DFT results

When Li4SiO4 (P21/m) is measured, the refractive index is 1.6 (single value listed). r²SCAN shifted to the HSE06 gap gives Li4SiO4 (Cmcm) a RI at 589 nm (along a) of 1.62, a refractive index along the b axis at 589 nm of 1.59 and a real part of the refractive index for E ∥ c at 589 nm of 1.60. r²SCAN with HSE06 band edges predicts that a scandium/O-terminated diamond(100) Schottky junction (remark: this method failed its lab check) has an n-type Schottky barrier height of 2.90 eV and a p-type Schottky barrier height of 2.40 eV. WC gives GaPtLaN (P4/nmm) (+2.4% uniaxial strain along [100], other dimensions held) a calculated band gap of 0.00 eV. Experiment gives SbI3 (R-3) a refractive index of 2.78 (at 671 nm, in the basal plane) and a refractive index of 2.36 (at 671 nm, along c). r²SCAN shifted to the HSE06 gap + spin-orbit coupling predicts that rhombohedral SbI3 (R-3) has a real part of the refractive index at 589 nm with the electric field perpendicular to c of 3.68 and a real part of the refractive index for E ∥ c at 589 nm of 3.30. r2SCAN gives ScGe (Cmcm) a plasma energy ħω_p of 4.01 eV, a vF,rms of 5.00 ×10⁵ m/s, an interconnect figure of merit ρλ of 15.8 ×10⁻¹⁶ Ω m², a minimum unscreened plasma frequency of 2.29 eV, a largest principal plasma frequency of 5.79 eV and a product of resistivity and electron mean free path along the most favourable axis of 7.36 ×10⁻¹⁶ Ω m². HSE06 gives SnZrVS6 (P3m1) a maximum spin magnetic moment on a single atom of 1.191 μ_B. r²SCAN+rVV10 gives MgAg2GeSe4 (I-4) (at 300 K) a lattice thermal conductivity (κl) along [100] of 0.43 W/m·K, a lattice contribution to the b-axis thermal conductivity of 0.43 W/m·K and a κL,c of 0.39 W/m·K. r2SCAN predicts that RuSeS (P213) has an electron Fröhlich coupling constant of 0.139, a polaronic binding energy of a conduction electron of 5.7 meV, a polaronic electron mass of 0.36 m0, a valence-band Fröhlich constant of 0.299, a hole polaron binding energy of 12 meV and a polaron-renormalised hole mass of 1.6 m0. r²SCAN shifted to the HSE06 gap predicts that K2Ni2HfSe4 (P-1) has a calculated onset–gap separation (E_onset − E_gap) of 0.25 eV, an energy at which direct absorption first reaches 10 per micrometre of 1.08 eV, a direct contribution to the absorption coefficient at 589 nm of 10 per μm and an ideal solar cell efficiency for a 0.5 μm thick absorber with direct absorption only of 21.7 %. r²SCAN+rVV10 gives ZrK2I4Cl2 (C2/m) a CBM effective mass of 1.40 m0. r2SCAN gives Ru2Fe8Ba5As10 (I4/m) a compression modulus of 65 GPa. r²SCAN+rVV10 gives CoGd4I5 (P-1) a density of states at the Fermi level with spin-orbit coupling of 0.13 per eV per atom. r2SCAN predicts that γ2-Zn3Au has an electric field gradient Vzz at Zn of -3.68 ×10²¹ V/m², a η of the EFG at Zn of 0.64, an abs(CQ) for Zn of 10.9 MHz and a highest nuclear quadrupole resonance frequency of zinc of 3.05 MHz. HSE06 gives C13H9AuCl3N (P-1) a calculated min. direct gap of 2.14 eV, a calculated band gap including spin-orbit coupling of 2.14 eV and a calculated direct gap Eg,dir with spin-orbit coupling included of 2.21 eV. r²SCANh gives Ta3ScN6 (Ia-3) an average volume per atom of 11.7 A^3/atom. r2SCAN predicts that Au3AgCu2 (P4/mmm) has a bare conduction-electron plasma energy Ep of 8.47 eV, a lowest unscreened intraband plasma energy over electric-field directions of 7.86 eV, a −ε1/ε2 at 633 nm of 1.9, a fraction of incident sunlight absorbed by an opaque specimen of 21 %, a visible light transmittance of a 10 nm film of 47 % and an energy width ΔE of the hyperbolic window of 0.00 eV.